First-principles data

crystal  space group  method  magnetic moment [μB per formula unit]
BeClF  Cmc21  r²SCANh  0.00
Sr2CuAl7  P-4m2  revTPSS  0.00
rubidium zinc sulfide Rb2ZnS2  No. 72  r²SCAN  0.00
AgCu3Ga6O9  P21/m  r²SCAN  0.00